First-principles data

compound, symmetry, system, experimental value, theory, remark, result
TaRuAs, "F-43m, no. 216", ε_biax = +3% in the (111) plane, -, SCAN, -, computed band gap Eg 0.5 eV
Ti6MoWGe4, "C2/m, no. 12", -, -, DFT (r2SCAN), -, minimum optical phonon frequency ω_min at the Γ point (imaginary modes negative) 100.1 cm^-1
Ca2Ti3O8, "C2/m, no. 12", -, -, DFT (r2SCAN), -, dNN(Ti–O) 1.90 angstrom; dNN(Ca–O) 2.30 angstrom
Ga3AlBP5, "Imm2, no. 44", -, -, DFT-PBEsol, -, minimum optical phonon frequency ω_min at the Γ point (imaginary modes negative) 78.44 cm^-1
Ca2RuSbO6, "P21/c, no. 14", -, -, DFT (r2SCAN), -, average partial charge on calcium by Bader partitioning 1.60 e; average partial charge on ruthenium by Bader partitioning 1.56 e; average partial charge on antimony by Bader partitioning 2.98 e; average partial charge on oxygen by Bader partitioning -1.29 e
huntite-type holmium aluminum borate, -, "nitrogen incorporated on the oxygen sublattice, 9e position (0.59, 0, 0.5), grown under conditions most conducive to this defect", -, r2SCAN with HSE06 band edges, further charges may be stable, formation energy (EF = Eg/2) 2.02 eV
NiCrTe2, "P21/c, no. 14", -, -, r2SCAN+rVV10, -, total magnetic moment per atom 0.0 Bohr magnetons per atom
alpha-BeCl2, Ibam, "Sc on Be's site, in the growth that favours it most", -, r2SCAN+rVV10 with HSE06 band edges, -, formation energy (EF = Eg/2) 1.96 eV
BeCdGe2As4, "I-4, no. 82", holes, -, HSE06 + spin-orbit coupling, -, highest power factor normalised by the relaxation time at 300 K with a Seebeck coefficient of magnitude no less than 100 microvolts per K 6.1 ×10¹⁰ W/(m K² s); highest power factor normalised by the relaxation time at 600 K with a Seebeck coefficient of magnitude no less than 100 microvolts per K 27 ×10¹⁰ W/(m K² s)
Tl4PaSe4, C2/m, -, -, r2SCAN+rVV10 shifted to the HSE06 gap, -, computed absorption onset relative to the band gap 0.08 eV; energy at which direct absorption first reaches 10 per micrometre 3.60 eV; direct-transition absorption coefficient α(589 nm) 1.8 per μm; ideal solar conversion efficiency of a 0.5 micron thick PV cell without phonon-assisted absorption 20.4 %
Sr4MgIn2, "R-3m, no. 166", -, -, DFT (r2SCAN), -, electron occupation of the 5s subshell per indium atom 1.6; EF-referenced center of mass of the occupied In 5s partial DOS -5.00 eV; electron occupation of the 5p subshell per indium atom 3.6; EF-referenced center of mass of the occupied In 5p partial DOS -0.76 eV
BaSr3Ca2Mo2O12, R3m, -, -, DFT (r2SCAN), -, distance to the convex hull 52 meV atom⁻¹; cohesive energy 5.73 eV atom⁻¹; mass density 5.03 g/cc
NdYb3S6, "P21/m, no. 11", -, -, r2SCAN+rVV10, -, electron occupation of the 5d subshell per neodymium atom 1.8; electron occupation of the 5d subshell per ytterbium atom 1.9; electron occupation of the 4f subshell per ytterbium atom 13.3; EF-referenced center of mass of the occupied Yb 4f partial DOS -1.63 eV; electron occupation of the 3p subshell per sulfur atom 4.6; EF-referenced center of mass of the occupied S 3p partial DOS -2.04 eV
Mg2AgAlSe4, "I-42m, no. 121", ε_biax = +0.8% in the (001) plane, -, DFT-PBEsol, -, minimum optical phonon frequency ω_min at the Γ point (imaginary modes negative) 42.96 cm^-1; mean electronic dielectric constant ε∞ 5.852; directionally averaged long-wavelength refractive index 2.419; birefringence (ne − no) -0.072
yttrium scandate(011) surface, "Ibca, no. 73", "top layer O, then YO, from the bulk band edges", -, DFT (r2SCAN), -, valence band maximum below the vacuum level 5.5 eV
Ho2FeC4, Ibam, -, -, DFT (r2SCAN), 4f levels left out, computed band gap Eg 0.0 eV
Na3La2ScSe6, "C2/m, no. 12", -, -, r2SCAN+rVV10, -, volume per atom 26 Å^3/atom
MnInAlS4, "I-4, no. 82", -, -, DFT (r2SCAN), -, Néel temperature TN 6.1 K; magnetic transition temperature from mean-field theory (MFT) 13 K; paramagnetic Curie–Weiss temperature -27 K
Ag2OF2, C2/m, -, -, DFT (r2SCAN), -, hole mass parallel to the c-axis 0.96 m_e; effective hole mass parallel to b 0.97 m_e
a-Si0.86N0.14 (2.564 g/cm3), -, -, -, r2SCAN+rVV10, a learned potential made the glass; this method failed its lab check; its conductivities tend to be low, AF thermal conductivity at 100 K 0.454 W/mK; AF thermal conductivity at 150 K 0.612 W/mK; AF thermal conductivity at 200 K 0.705 W/mK; AF thermal conductivity at 250 K 0.762 W/mK; AF thermal conductivity at 400 K 0.837 W/mK; AF thermal conductivity at 500 K 0.857 W/mK
SrNb2Ir2, "I4/mmm, no. 139", -, -, DFT (r2SCAN), -, N(EF) with SOC 0.54 per eV per atom
ε-lutetium sulfide, -, -, -, DFT (r2SCAN), -, average partial charge on lutetium by Bader partitioning 2.02 e; average partial charge on sulfur by Bader partitioning -1.35 e
Mg3La3Pt2Zn, "P-62m, no. 189", -, -, vdW-DF2, doubtful: it includes the strain energy of another functional's geometry, ΔEf -0.8 eV atom⁻¹
BaAu2GeS4, "C2221, no. 20", T/K = 600, -, DFT (r2SCAN), -, median phonon MFP for thermal transport 6.3 nm; v_median of heat-carrying phonons 1.3 km/s; median lifetime of heat-carrying phonons 4.9 ps
paraelectric lithium niobate, -, -, "LiNbO3 (point group 3m, R3c): density 4.7 g/cm³ (single crystal)", DFT (r2SCAN), -, mass density 4.62 g/cc; signed distance to the hull of all other phases (positive above) 32 meV atom⁻¹; cohesive energy 6.07 eV atom⁻¹
Ni2O3, R-3, -, -, r2SCAN+U, -, largest local moment 1.55 Bohr magnetons; saturation magnetization 0.51 T; energy change from FM to the most stable non-FM ordering 4 meV per magnetic atom
chalcopyrite GaAs0.5P0.5, -, arsenic antisite on the gallium site, -, r2SCAN with HSE06 band edges, -, number of singly occupied orbitals in the +2 charge state 0.00; number of singly occupied orbitals in the +1 charge state 1; number of singly occupied orbitals in the 0 charge state 0.00; number of singly occupied orbitals in the -1 charge state 1; number of singly occupied orbitals in the -2 charge state 0.00
Y2GaSbO7, Imma, -, -, r2SCAN shifted to the HSE06 gap, -, energy at which direct absorption first reaches 1 per micrometre 4.78 eV; computed absorption onset relative to the band gap 0.43 eV; energy at which direct absorption first reaches 10 per micrometre 5.59 eV; direct-transition absorption coefficient α(589 nm) 0.00 per μm; ideal solar conversion efficiency of a 0.5 micron thick PV cell without phonon-assisted absorption 0.0 %
chalcopyrite AgInS2, I-42d, -, bulk modulus 54.1 GPa (chalcopyrite), DFT (r2SCAN), -, hydrostatic pressure coefficient of the energy gap 18.5 meV/GPa; computed volume deformation potential of the band gap aV -1.09 eV; computed V(∂Eg^dir/∂V) -1.09 eV; B 59.0 GPa
K2TcBr5Cl, "I4mm, no. 107", -, -, r2SCAN+rVV10, -, Vzz at the K nucleus 0.156 ×10²¹ V/m²; EFG asymmetry (K) 0.19; size of the K NMR quadrupolar coupling CQ 0.227 MHz; K NQR frequency ν_NQR (highest line) 0.114 MHz; Vzz at the Tc nucleus -1.94 ×10²¹ V/m²; EFG asymmetry (Tc) 0.02
BAlN2, "Pca21, no. 29", -, -, DFT (r2SCAN), -, directionally averaged hole effective mass (harmonic mean) 0.636 m_e
rubidium hydrosulfide, "I4/m, no. 87", -, -, hybrid DFT (HSE06), -, computed band gap Eg 4.6 eV